First-principles data

Within r²SCAN+rVV10, MoF6 (Pnma) is found to have a volume of the conventional unit cell of 374.6 Å³, a number of atoms in the cell of 28 and a volume per atom of 13.38 Å³. AuNCO (Cmcm) was studied in vdW-DF2, where its volume of the conventional unit cell equals 279.1 Å³ and its number of formula units Z equals 4. Within r²SCAN+rVV10, Si-I is found to have a volume of the conventional unit cell (8 atoms) of 160.6 Å³ and a volume per atom of 20.07 Å³. RuRh2Ag (P4/mmm) was studied in MACE-MPA-0 (machine-learned potential), where its volume of the conventional unit cell (4 atoms) equals 59.62 Å³. SnAlF5 (Immm) was studied in DFT-r2SCAN, where its volume of the conventional unit cell (14 atoms) equals 207.6 Å³ and its volume per atom equals 14.83 Å³. NaMg4(AsO4)3 (I-42d) was studied in DFT-r2SCAN, where its volume of the conventional unit cell equals 888.8 Å³ and its number of formula units Z equals 4. Within PET-OMat-S (machine-learned potential), Fe7Co (Pmmm) is found to have a volume of the conventional unit cell of 91.83 Å³, a number of atoms in the cell of 8 and a volume per atom of 11.48 Å³. Within DFT-r2SCAN, Ir2GeSi (P21/m) is found to have a volume of the conventional unit cell of 119.4 Å³ and a number of formula units Z of 2. InGaAsCl (R3m) was studied in optB88-vdW, where its volume of the conventional unit cell (hexagonal axes, Z = 3) equals 359.0 Å³. Pd19Tl5 (Pmmm) was studied in DFT-r2SCAN, where its volume of the conventional unit cell equals 390.2 Å³ and its number of atoms in the cell equals 24. Within r²SCAN+D3(BJ), C2H4N4 (Cc) is found to have a volume of the conventional unit cell of 371.6 Å³, a number of formula units Z of 4 and a volume per atom of 9.290 Å³. Within PET-OMat-S (machine-learned potential), Al2PdAu (Fm-3m) is found to have a volume of the conventional unit cell (16 atoms) of 246.5 Å³. Within MS-PBEl, Ba2ZrSnO6 (R-3) is found to have a volume of the conventional unit cell (hexagonal axes) of 441.8 Å³, a number of atoms in the cell of 30 and a volume per atom of 14.73 Å³. Within PET-OMAD-S (machine-learned potential), BeZnS2 (Pmc21) is found to have a volume of the conventional unit cell of 132.5 Å³ and a number of formula units Z of 2. Sn3N4 (P31c) was studied in DFT-PBEsol, where its volume of the conventional unit cell equals 473.0 Å³, its number of atoms in the cell equals 28 and its volume per atom equals 16.89 Å³. Within MACE-MPA-0 (machine-learned potential), YbCo2Ga2 (I4/mmm) is found to have a volume of the conventional unit cell (10 atoms) of 164.0 Å³.